We ran r²SCAN with spin–orbit coupling on holes in orthorhombic Ge(PO4)F in No. 62 and found that its thermopower at 600 K for a doping level of 1e+18 cm⁻³ is 797 uV/K, its thermopower at 600 K for a doping level of 1e+19 cm⁻³ is 598 uV/K, its thermopower at 600 K for a doping level of 1e+20 cm⁻³ is 400 uV/K and its thermopower at 600 K for a doping level of 1e+21 cm⁻³ is 200 uV/K. We ran HSE06 with spin–orbit coupling on electron transport in hexagonal Ca6GaN5 in No. 193 and found that its thermopower at 600 K for a doping level of 1e+18 cm⁻³ is -461 uV/K, its thermopower at 600 K for a doping level of 1e+19 cm⁻³ is -267 uV/K and its thermopower at 600 K for a doping level of 1e+20 cm⁻³ is -106 uV/K. We ran HSE06 with spin–orbit coupling on electron transport in orthorhombic BaAu2SiS4 in No. 23 and found that its thermopower at 600 K for a doping level of 1e+18 cm⁻³ is -446 uV/K, its thermopower at 600 K for a doping level of 1e+19 cm⁻³ is -253 uV/K and its thermopower at 600 K for a doping level of 1e+20 cm⁻³ is -96 uV/K. When holes in orthorhombic BaLa2MgO5 in No. 71 is calculated with r²SCAN with spin–orbit coupling, the thermopower at 600 K for a doping level of 1e+18 cm⁻³ is 793 uV/K, the thermopower at 600 K for a doping level of 1e+19 cm⁻³ is 595 uV/K, the thermopower at 600 K for a doping level of 1e+20 cm⁻³ is 397 uV/K and the thermopower at 600 K for a doping level of 1e+21 cm⁻³ is 202 uV/K. We ran HSE06 with spin–orbit coupling on holes in monoclinic BaBi2F8 in No. 12 and found that its thermopower at 600 K for a doping level of 1e+18 cm⁻³ is 696 uV/K, its thermopower at 600 K for a doping level of 1e+19 cm⁻³ is 498 uV/K, its thermopower at 600 K for a doping level of 1e+20 cm⁻³ is 301 uV/K and its thermopower at 600 K for a doping level of 1e+21 cm⁻³ is 114 uV/K. We ran HSE06 with spin–orbit coupling on holes in monoclinic ordered Ba0.2Sr0.8O in No. 12 and found that its thermopower at 600 K for a doping level of 1e+18 cm⁻³ is 813 uV/K, its thermopower at 600 K for a doping level of 1e+19 cm⁻³ is 615 uV/K, its thermopower at 600 K for a doping level of 1e+20 cm⁻³ is 418 uV/K and its thermopower at 600 K for a doping level of 1e+21 cm⁻³ is 226 uV/K. We ran r²SCAN with spin–orbit coupling on holes in orthorhombic SrCaHf2O6 in No. 44 and found that its thermopower at 600 K for a doping level of 1e+18 cm⁻³ is 794 uV/K, its thermopower at 600 K for a doping level of 1e+19 cm⁻³ is 596 uV/K, its thermopower at 600 K for a doping level of 1e+20 cm⁻³ is 401 uV/K and its thermopower at 600 K for a doping level of 1e+21 cm⁻³ is 223 uV/K. When electron transport in orthorhombic Ca2AlF7 in No. 62 is calculated with r²SCAN with spin–orbit coupling, the thermopower at 600 K for a doping level of 1e+18 cm⁻³ is -520 uV/K, the thermopower at 600 K for a doping level of 1e+19 cm⁻³ is -324 uV/K and the thermopower at 600 K for a doping level of 1e+20 cm⁻³ is -144 uV/K.